Simulation summary

Crystal, Symmetry, Case, Functional, Result
monoclinic CaHf2Se4, P2/m, -, r2SCAN+rVV10, width of the transparency window above the lowest plasmon 0.22 eV; width of the photon-energy interval showing hyperbolic behaviour 0.92 eV; chroma in the L*a*b* color space 17; CIELAB lightness 55; a* (redness/greenness) -3; color coordinate b* -17
orthorhombic CsSrPSe2S2, Pnma, -, r2SCAN+rVV10, magnetization M 0.00 Bohr magnetons per atom
stannite copper manganese tin selenide, I-42m, -, GGA-PBE, max. atomic moment 4.04 Bohr magnetons; μ0M 0.00 T; abs(P(EF)) 0.0 %; energy gain of the FM state over the most stable alternative spin configuration -8 meV per magnetic atom
hexagonal TaNbC2, P-6m2, -, GGA-PBEsol, lowest zone-center optical phonon frequency (negative if imaginary) 118.2 cm-1
Mg3Zn3As4, P3m1, -, HSE, calculated energy band gap 0.89 eV
Si3I3Cl5, P1, -, r2SCAN+D4, formation energy per atom -0.75 eV atom⁻¹
NbIrSn, F-43m, -, GGA-PBE, calculated minimum vertical gap between the valence and conduction bands 1.05 eV
NbW3S8, -, "two-dimensional (2D) nanosheet, uniaxial Δa/a0 = -1.2%, with a the shortest lattice vector", PET-MAD-S 1.6 (machine-learned potential), strain energy per atom 1.362 meV atom⁻¹; uniaxial membrane stress (negative in compression) -1.343 N/m